DFT results

- Co2IrNi5 in Immm, orthorhombic: r²SCAN partial DOS of Co 3d states at EF per eV and Co atom 0.98, partial DOS of Ni 3d states at EF per eV and Ni atom 1.01, partial DOS of Ir 5d states at EF per eV and Ir atom 1.22
- HfO4Zr in Cmmm, orthorhombic: r²SCAN band center of the strongest IR absorption 271 1/cm, integrated IR intensity (strongest peak) 3033 km/mol, total IR intensity 8395 km/mol, ωLO,max 742 1/cm
- Ca2Cu3Si5 in Ibam, orthorhombic: r²SCAN Cu–Si nearest-neighbor distance 2.35 Å, Ca–Si nearest-neighbor distance 2.99 Å
- O12Y4Zr3 in P-1, triclinic, V_O, site 2i at 0.17 0.43 0.57: r2SCAN with HSE06 band edges (remark: further charges may be stable) number of unpaired electrons per defect of charge +2 0.00, number of unpaired electrons per defect of charge +1 1, number of unpaired electrons per defect of charge 0 0.00, number of unpaired electrons per defect of charge -1 1, number of unpaired electrons per defect of charge -2 0.00
- AgSSc3 in Cmcm, orthorhombic: r²SCAN magnetization M 0.0 μ_B/atom
- AsBi3Se3 in P21/m, monoclinic, valence-band holes: HSE06 with spin–orbit coupling Seebeck coefficient at 600 K and a carrier concentration of 1e+18 cm⁻³ -17 μV/K, Seebeck coefficient at 600 K and a carrier concentration of 1e+19 cm⁻³ 84 μV/K, Seebeck coefficient at 600 K and a carrier concentration of 1e+20 cm⁻³ 144 μV/K, Seebeck coefficient at 600 K and a carrier concentration of 1e+21 cm⁻³ 74 μV/K
- PbI2/GeBi2Te4 vdW heterojunction: HSE06 with r2SCAN's spin-orbit shift calculated band gap Eg of PbI2 2.54 eV
- H8K2N4Zn in P21/c, monoclinic: r2SCAN shifted to the HSE06 gap direct absorption edge (α = 1 μm⁻¹) 3.78 eV, calculated blueshift of the absorption onset from the bandgap 0.05 eV, direct absorption edge (α = 10 μm⁻¹) 5.79 eV, coefficient of direct absorption for 589 nm light 0.00 per μm, maximum theoretical PV efficiency for a 0.5-micrometer-thick absorber (direct absorption only) 0.3 %
- cubic PbS (100) covered by cubic BaF2 (110), lattice match 2: r2SCAN+rVV10 interfacial work of separation 0.497 J/m², minimum distance across the interface d_min 2.90 Å, interface dipole potential -1.15 eV
- W(110) on O-ended PdCoO2(0001) (delafossite structure): r2SCAN+rVV10 (remark: this method failed its lab check) interfacial work of separation 4.11 J/m², adhesion work (no more than twice the surface energy of the metal) 4.11 J/m², wetting angle 87 °
- Cl2Eu7F12 in P-6, hexagonal, F 1s XPS peak: HSE06 core-electron binding energy (CEBE) measured from the VB top 684.28 eV
- NiO4S in P21/m, monoclinic: r2SCAN+U+rVV10 square root of the per-axis mean-square displacement (MSD) of Ni at 298 K 0.092 Å, square root of the per-axis mean-square displacement (MSD) of S at 298 K 0.081 Å, square root of the per-axis mean-square displacement (MSD) of O at 298 K 0.099 Å
- ordered Mg0.5Hg0.5SnAs2 in I-4, tetragonal, Sb_Sn, site 2d at 0 0.5 0.75: r2SCAN+rVV10 with HSE06 band edges (+1/0) CTL above the VBM 0.45 eV, (+1/0) CTL below the CBM 0.00 eV
- Ge2Si4Ti3 in C222, orthorhombic: SevenNet-l3i5 (machine-learned potential) (remark: without LO-TO splitting) ω_max(Γ) 376 1/cm
- L12 CrPt3 in Pm-3m: rev-vdW-DF2 magnetization M 0.7 μ_B/atom [experiment: saturation moment per atom = 0.545 μB (Cu3Au type, 0 K, ordered state)]
- F8NiSb2 in C2/c, monoclinic: r2SCAN+U energy separation to the next valence band of the same spin 0.00 eV
- C4Cr2MoTa in Pmm2, orthorhombic: MACE-MPA-0 (machine-learned potential) B0 320 GPa
- Ga2LaPt2 in I4/mmm, tetragonal: r²SCAN hyperbolic bandwidth 0.00 eV, average interband ε₂ between 800 and 2500 nm 29
- Mg9Sc2Y in R-3m, rhombohedral: r²SCAN shortest Mg–Mg distance 2.89 Å, Sc–Mg nearest-neighbor distance 3.37 Å, Y–Mg nearest-neighbor distance 3.41 Å
- MnCuSb2 in Amm2: r²SCAN absolute value of the nuclear quadrupole coupling constant of copper 5.71 MHz, highest-frequency Cu NQR line 3.09 MHz
- CuGa3Pd4Y2 in P-4m2, tetragonal: r²SCAN ΔHf -0.8 eV atom⁻¹
- MgO6Ra2W in Fm-3m, cubic: r²SCAN energy above the convex hull 0.0 meV atom⁻¹, cohesive energy 5.87 eV atom⁻¹, volumetric mass density 8.97 g/cc, spin-orbit-corrected formation energy per atom -2.901 eV atom⁻¹
- ordered Ba3BiI0.5Br1.5 in C2/m, monoclinic: r2SCAN+rVV10 mean net atomic charge of Ba from Bader analysis 1.26 e, mean net atomic charge of Bi from Bader analysis -1.84 e, mean net atomic charge of I from Bader analysis -1.00 e, mean net atomic charge of Br from Bader analysis -0.95 e
- AgGa2Pt2 in P4/mbm, tetragonal: r²SCAN hyperbolic bandwidth 0.00 eV, average interband ε₂ between 800 and 2500 nm 24